| Compound | Symmetry | Functional | Remark | Total magnetic moment [μB/formula unit] |
|---|---|---|---|---|
| tetragonal Li2CdSiSe4 | I-42m | r2SCAN+rVV10 | - | 0.00 |
| NpIr5P2 | Immm | r2SCAN | - | 0.00 |
| trigonal Mg2VO3 | P-3m1 | r2SCAN+U | - | 0.00 |
| rhombohedral NaCdF3 | R3c | r2SCAN | - | 0.00 |
| monoclinic MnPdSeS3 | Cm | M06-SX | another spin order may be lower | 3.0 |
| Magnéli phase V5O9 | P-1 | PBE+U | - | 7.0 |
| triclinic Ru2VO5 | P-1 | r2SCAN+U | the magnetic order is undecided | 0.50 |
| tetragonal Nd2NiO4 | I4/mmm | HSEsol | not the ground state | 8.00 |
| half-Heusler VCoSb | - | r2SCAN | - | 1.00 |
| hexagonal Ti6Sn5 | - | r2SCAN | the magnetic order is undecided | 0.00 |
| Mg2NiMn3O8 | C2/m | r2SCAN | - | 9.00 |
| rhombohedral calcium dialuminate | R-3 | r2SCAN+rVV10 | - | 0.00 |
| monoclinic AcGaThN2 | P21/m | r2SCAN | - | 0.00 |
| monoclinic RbKNb2O6 | Cm | r2SCANh | - | 0.00 |
| trigonal BaInBi | P3m1 | r2SCAN+rVV10 | - | 0.00 |
| monoclinic Y4Ni2Si3Ge | Cm | WC | - | 0.01 |